First-principles data

PdIn (Pm-3m) / DFT-PBEsol / atomic volume: 17 Å3/atom
CaLaIr2Al (Imm2) / DFT-r2SCAN / density of states at the Fermi level: 0.54 per eV per atom
VW intermetallic (#227), +1.5% biaxial strain in the (111) plane / r2SCAN+SOC / electronic DOS in a window of about ±0.2 eV centered on the Fermi energy: 0.907 states/eV per atom / mean carrier speed at the Fermi energy: 4.954 10⁵ m/s / elastic strain energy: 6.004 meV/atom / half-trace of the in-plane stress tensor (compression negative): 4.500 GPa
Fr3Lu(PO4)2 (#164), interstitial oxygen / r2SCAN with HSE06 band edges / N_unpaired (q = +1): 1 / N_unpaired (q = 0): 0.00 / N_unpaired (q = -1): 1 / N_unpaired (q = -2): 0.00
NH4ZrSnF7 (#53) / r2SCAN shifted to the HSE06 gap / zero-frequency electronic refractive index: 1.62 / high-frequency dielectric constant: 2.64 / n at 589 nm: 1.65 / optical birefringence (λ → ∞): 0.015 / birefringence at 589 nm: 0.016 / Abbe value: 40
CaAgBiF6 (P42nm), holes / r2SCAN + SOC (remark: The holes are so heavy that they may hop rather than move in bands, which the calculation assumes) / thermoelectric power (TEP) at 900 K with doping of 1e+18 per cubic centimetre: 823 μV/K / thermoelectric power (TEP) at 900 K with doping of 1e+19 per cubic centimetre: 624 μV/K / thermoelectric power (TEP) at 900 K with doping of 1e+20 per cubic centimetre: 426 μV/K / thermoelectric power (TEP) at 900 K with doping of 1e+21 per cubic centimetre: 222 μV/K
(H3O)(HF)3F (#2) / r2SCAN+rVV10 / mean on-site interatomic force constant (IFC) for O: 719 N/m / mean on-site interatomic force constant (IFC) for H: 201 N/m / mean on-site interatomic force constant (IFC) for F: 206 N/m
Nd2SiO4Se (#57) / DFT-r2SCAN / elastic stiffness constant C11: 210 GPa / elastic stiffness constant C12: 77.6 GPa / elastic stiffness constant C13: 55.1 GPa / elastic stiffness constant C22: 196 GPa / elastic stiffness constant C23: 65.2 GPa / elastic stiffness constant C33: 200 GPa
Li3ZrV2S6 (lithium zirconium vanadium sulfide) (#12) / DFT-r2SCAN / effective mass of electrons: 24.00 m_e
MgZr2Ru5B2 (magnesium zirconium ruthenium boride) (#127) / DFT-r2SCAN / free-carrier plasma frequency: 3.27 eV / √⟨v_F²⟩: 2.70 ×10⁵ m/s / resistivity–mean free path product (ρλ): 13.9 ×10⁻¹⁶ Ω m² / minimum plasma energy ħω_p: 2.40 eV / ωp,max: 4.53 eV / resistivity–mean free path product along the best axis: 8.33 ×10⁻¹⁶ Ω m²
manganese(II) carbonate (#13) / r2SCAN+U / energy separation to the next valence band of the same spin: 0.00 eV
Cd5Zn3S6Te2 (R3m) / DFT-HSE06 / calculated max. energy gap near EF: 0.397 eV / calculated HOMO-LUMO energy gap ΔEHL: 0.397 eV
SrAgSn4 intermetallic (#11) / DFT-r2SCAN / interband part of Im ε(ω) at a photon energy of 3 eV: 11 / interband part of Im ε(ω) at a photon energy of 5 eV: 4.2
RbGa3Cl8 (rubidium gallium chloride) (#12) / r2SCAN+rVV10 / ΔE_hull: 44 meV/atom / cohesive energy: 3.19 eV per atom / crystallographic density Dx: 2.68 g cm⁻³
Sr2P2TeO9 (#2) / DFT-r2SCAN / band gap pressure coefficient: 8.9 meV/GPa / calculated volumetric deformation potential of the energy gap: -0.52 eV / calculated aV (lowest direct gap): -0.52 eV / bulk modulus: 57.6 GPa
InGa3Sb3As (R3m), -1% uniaxial strain along [11-20] / vdW-DF2 / elastic strain energy: 0.604 meV/atom / uniaxial normal stress (compression negative): -0.571 GPa
Rb3Lu(BO3)2 (P-3m1) / DFT-r2SCAN / 4p-projected electron count per Rb site in the occupied bands: 5.9 / normalized first moment of the occupied Rb 4p projected density of states about the VBM: -9.98 eV / 5d-projected electron count per Lu site in the occupied bands: 1.3 / normalized first moment of the occupied Lu 5d projected density of states about the VBM: -3.40 eV / 4f-projected electron count per Lu site in the occupied bands: 14 / normalized first moment of the occupied Lu 4f projected density of states about the VBM: -2.23 eV
PtSe2Cl2 (#12) / r2SCAN+rVV10 / hole effective mass along [010]: 0.40 m_e / hole effective mass along the c axis: 0.72 m_e / hole effective mass perpendicular to the bc plane: 4.8 m_e
rutile NbO2 (P42/mnm), on the lattice of MoO2 / DFT-PBEsol / calculated band gap: 0.0 eV [experiment: unstrained NbO2 (I41/a): band gap 0.88 eV]
Hf6AgAs2 (hafnium silver arsenide) (#189) / DFT-r2SCAN / bulk elastic modulus: 138 GPa
NaBi5Nb4O18 (Cm), (010) surface / band alignment in G0W0 (on r2SCAN's bands) (remark: from the mean of two faces 2.1 eV apart) / E_vac − E_VBM (G0W0, lowest-energy surface): 6.86 eV / surface G0W0 electron affinity: 2.64 eV
KAsF6 (R-3) / DFT-r2SCAN / bulk elastic modulus: 21 GPa
C18H18O4 (P-1) / r2SCAN+rVV10 shifted to the HSE06 gap / zero-frequency electronic refractive index: 1.79 / high-frequency dielectric constant: 3.22 / n at 589 nm: 1.86 / optical birefringence (λ → ∞): 0.546 / birefringence at 589 nm: 0.662 / Abbe value: 15
Pd6CuSn (P4/mmm) / DFT-r2SCAN / bulk elastic modulus: 172 GPa